DFT results

Compound & Space group & Functional & Result \\
\hline
CeNi2Al3 & P6/mmm & DFT-r2SCAN & magnitude of the Al quadrupole coupling constant 5.46 MHz; position of the highest-frequency peak in the aluminum NQR spectrum 1.62 MHz \\
Ba$_4$BiInO$_8$ & Cmmm & DFT-r2SCAN & magnitude of the In quadrupole coupling constant 253 MHz; position of the highest-frequency peak in the indium NQR spectrum 42.1 MHz \\
Bi$_2$Ga$_2$Cr$_2$O$_9$ & Pbam & r2SCAN+U & magnitude of the Ga quadrupole coupling constant 16.4 MHz; position of the highest-frequency peak in the gallium NQR spectrum 8.29 MHz; electric field gradient (EFG) V$_{zz}$ at chromium nuclei 1.27 ×10²¹ V/m²; chromium electric field gradient (EFG) asymmetry parameter 0.82; magnitude of the Cr quadrupole coupling constant 4.62 MHz; position of the highest-frequency peak in the chromium NQR spectrum 2.55 MHz \\
NaLaRhH$_5$ & P4/nmm & DFT-r2SCAN & magnitude of the La quadrupole coupling constant 17.3 MHz; position of the highest-frequency peak in the lanthanum NQR spectrum 3.72 MHz; electric field gradient (EFG) V$_{zz}$ at rhodium nuclei -5.46 ×10²¹ V/m²; rhodium electric field gradient (EFG) asymmetry parameter 0.00 \\
AgCd$_2$GaSe$_4$ & I$\bar{4}$2m & r2SCAN+rVV10 & magnitude of the Ga quadrupole coupling constant 0.775 MHz; position of the highest-frequency peak in the gallium NQR spectrum 0.388 MHz; electric field gradient (EFG) V$_{zz}$ at selenium nuclei 13.5 ×10²¹ V/m²; selenium electric field gradient (EFG) asymmetry parameter 0.59 \\
monoclinic Li$_2$Mn(SO$_4$)$_2$ & - & r2SCAN+U & magnitude of the Mn quadrupole coupling constant 18.8 MHz; position of the highest-frequency peak in the manganese NQR spectrum 5.37 MHz; electric field gradient (EFG) V$_{zz}$ at sulfur nuclei -0.69 ×10²¹ V/m²; sulfur electric field gradient (EFG) asymmetry parameter 0.69; magnitude of the S quadrupole coupling constant 1.16 MHz; position of the highest-frequency peak in the sulfur NQR spectrum 0.626 MHz \\
La$_2$ZnCrO$_6$ & P$\bar{1}$ & r2SCAN+U & magnitude of the Zn quadrupole coupling constant 3.78 MHz; position of the highest-frequency peak in the zinc NQR spectrum 1.09 MHz; electric field gradient (EFG) V$_{zz}$ at chromium nuclei -8.52 ×10²¹ V/m²; chromium electric field gradient (EFG) asymmetry parameter 0.06; magnitude of the Cr quadrupole coupling constant 30.9 MHz; position of the highest-frequency peak in the chromium NQR spectrum 15.5 MHz \\
NdRu3B2 & No. 191 & DFT-r2SCAN & magnitude of the B quadrupole coupling constant 0.135 MHz; position of the highest-frequency peak in the boron NQR spectrum 0.067 MHz \\
KZn2(HPO4)(PO4) & No. 2 & DFT-r2SCAN & magnitude of the H quadrupole coupling constant 0.185 MHz; position of the highest-frequency peak in the hydrogen NQR spectrum 0.144 MHz \\
Mg2PdAu4Zn & P4/mmm & DFT-r2SCAN & magnitude of the Zn quadrupole coupling constant 0.648 MHz; position of the highest-frequency peak in the zinc NQR spectrum 0.194 MHz \\
MnH2Cl6 & C2/c & r2SCAN+U+rVV10 & magnitude of the H quadrupole coupling constant 0.152 MHz; position of the highest-frequency peak in the hydrogen NQR spectrum 0.115 MHz \\
RbNiRhS3 & P21/m & DFT-r2SCAN & magnitude of the Ni quadrupole coupling constant 16.7 MHz; position of the highest-frequency peak in the nickel NQR spectrum 8.55 MHz; electric field gradient (EFG) V$_{zz}$ at rhodium nuclei 1.78 ×10²¹ V/m²; rhodium electric field gradient (EFG) asymmetry parameter 0.76 \\
NbNiTeSe & Pmna & r2SCAN+rVV10 & magnitude of the Nb quadrupole coupling constant 56.9 MHz; position of the highest-frequency peak in the niobium NQR spectrum 9.40 MHz; electric field gradient (EFG) V$_{zz}$ at tellurium nuclei 21.8 ×10²¹ V/m²; tellurium electric field gradient (EFG) asymmetry parameter 0.37; electric field gradient (EFG) V$_{zz}$ at selenium nuclei 14.2 ×10²¹ V/m²; selenium electric field gradient (EFG) asymmetry parameter 0.28 \\
InGeO$_3$ & P$\bar{3}$1m & DFT-r2SCAN & magnitude of the Ge quadrupole coupling constant 29.0 MHz; position of the highest-frequency peak in the germanium NQR spectrum 4.84 MHz; electric field gradient (EFG) V$_{zz}$ at oxygen nuclei 10.1 ×10²¹ V/m²; oxygen electric field gradient (EFG) asymmetry parameter 0.74; magnitude of the O quadrupole coupling constant 6.24 MHz; position of the highest-frequency peak in the oxygen NQR spectrum 1.72 MHz \\
Ba2Mg4Ga3Al & P-4m2 & DFT-r2SCAN & magnitude of the Al quadrupole coupling constant 9.34 MHz; position of the highest-frequency peak in the aluminum NQR spectrum 2.80 MHz \\
ThCl4 & I41/a & r2SCAN+rVV10 & magnitude of the Cl quadrupole coupling constant 11.1 MHz; position of the highest-frequency peak in the chlorine NQR spectrum 6.34 MHz \\